Computed values

Sc₄AlInN₆ (Pm); LDA; cell volume (Z = 1) 128.9 Å³
FeNiO3 (R-3); r²SCAN; volume of the unit cell (hexagonal axes) 283.4 Å³; number of atoms in the cell 30; volume per atom 9.445 Å³